Crystal & Space group & Theory & Result \\
\hline
Co3RuNi4Si4 & Cm & r2SCAN & unit cell volume (48 atoms) 532.2 Å³; volume per atom 11.09 Å³ \\
La4Rh7Ga6 & Im-3m & r2SCAN & unit-cell volume 644.3 Å³; number of formula units Z 2 \\
tetragonal Ba2CuAl7 & P-4m2, No. 115 & r2SCAN & unit cell volume (10 atoms) 229.6 Å³ \\
tetragonal NaCuIn2S4 & I-42m, No. 121 & r2SCAN & cell volume (16 atoms) 379.4 Å³; volume per atom 23.71 Å³ \\
orthorhombic Ca2Ni7P4 & Pmn21, No. 31 & r2SCAN & unit cell volume (26 atoms) 344.5 Å³; volume per atom 13.25 Å³ \\
In2AlNAs2 & I-4m2 & PBE & conventional cell volume (Z = 2) 269.3 Å³; volume per atom 22.44 Å³ \\
monoclinic Ti2WCo3Al2Ge & Pm, No. 6 & PET-OMat-S (machine-learned potential) & cell volume V (Z = 1) 124.5 Å³ \\
AgZn4 & P21/m & r2SCAN & conventional cell volume (10 atoms) 146.4 Å³ \\
rhombohedral indium(III) fluoride (InF3) & R-3c, No. 167 & MACE-MPA-0 (machine-learned potential) & cell volume (hexagonal axes) 390.8 Å³; number of formula units Z 6; volume per atom 16.28 Å³ \\
monoclinic Hf5Ti3Mo6 & Pm, No. 6 & PBEsol & unit cell volume 241.2 Å³; number of formula units Z 1 \\
hexagonal Cu2Ag & P63/mmc, No. 194 & PET-OMat-S (machine-learned potential) & volume of the conventional unit cell 84.78 Å³; number of atoms in the cell 6; volume per atom 14.13 Å³ \\
K5LiSb2 & R-3m & BEEF-vdW & unit cell volume (hexagonal axes, 24 atoms) 953.1 Å³ \\
tetragonal AuInGa2As2Te2 & P-4m2, No. 115 & r2SCAN & unit cell volume 222.6 Å³; number of atoms in the cell 8 \\
Cu3Ti-type Cu3Sn & - & PBEsol & conventional cell volume 110.6 Å³; number of formula units Z 2 \\
orthorhombic FeCo & Pmma, No. 51 & PBEsol & unit cell volume (Z = 2) 40.18 Å³; volume per atom 10.05 Å³ \\
orthorhombic TiBe & Cmcm, No. 63 & r2SCAN & unit cell volume (8 atoms) 103.9 Å³ \\